PET-OMAD-S (machine-learned potential) gives Cd4TeS3 (P-43m) a cell volume V of 215.2 Å³ and a number of formula units Z of 1.
r2SCAN+rVV10 gives Tl2PbZrTe4 (thallium lead zirconium telluride) (C2/c) a unit cell volume (Z = 4) of 1066 Å³.
r²SCAN gives Sc3Bi2Te (scandium bismuth telluride) (P-3m1) a unit cell volume of 159.7 Å³ and a number of atoms in the cell of 6.
r²SCAN gives intermetallic Hf7Co2Bi2 (Imm2) a unit cell volume (22 atoms) of 460.7 Å³.
PET-OMat-S (machine-learned potential) gives ZrHf2CN2 (P3m1) a unit cell volume (6 atoms) of 72.94 Å³ and a volume per atom of 12.16 Å³.
GGA-PBEsol gives SnWO5 (tin tungsten oxide) (Amm2) a unit cell volume (Z = 2) of 195.7 Å³.
r2SCAN+rVV10 gives TlCuTe (thallium copper telluride) (Pnma) a conventional cell volume (12 atoms) of 289.6 Å³.
r²SCAN gives Ge13C3 (R3m) a conventional cell volume (hexagonal axes, Z = 3) of 894.7 Å³ and a volume per atom of 18.64 Å³.
r2SCAN+SOC predicts that intermetallic Ru2AgGa4 (I4/mmm) has a unit cell volume (Z = 2) of 218.9 Å³.
r²SCAN predicts that Ti3Si4C7 (R3m) has a volume of the conventional unit cell (hexagonal axes, Z = 3) of 483.0 Å³ and a volume per atom of 11.50 Å³.
HSE06 predicts that Mn3Co2IrSi6 (C2/m) has a unit cell volume of 257.9 Å³ and a number of atoms in the cell of 24.
r²SCAN predicts that SrMg2As2 (strontium magnesium arsenide) (I4/mmm) has a cell volume of 244.3 Å³ and a number of atoms in the cell of 10.
r²SCAN predicts that CdHgGe2O6 (C2/c) has a unit cell volume of 552.4 Å³ and a number of formula units Z of 4.
r²SCAN predicts that Rb3TeO3F3 (R3) has a cell volume V (hexagonal axes) of 571.5 Å³, a number of formula units Z of 3 and a volume per atom of 19.05 Å³.
GAM gives Al2SnTe (I-42d) a volume of the conventional unit cell (Z = 4) of 518.7 Å³.
GGA-PBEsol gives TaAsO (P2_1/c) a volume of the unit cell (12 atoms) of 182.6 Å³ and a volume per atom of 15.22 Å³.